- MgCl2O8 [P21/c, no. 14]: r2SCAN meta-GGA vib. entropy (50 K) 21 J/(mol K), vib. entropy (100 K) 64 J/(mol K), vib. entropy (200 K) 139 J/(mol K), vib. entropy (298 K) 200 J/(mol K), vib. entropy (600 K) 343 J/(mol K), vib. entropy (1000 K) 469 J/(mol K)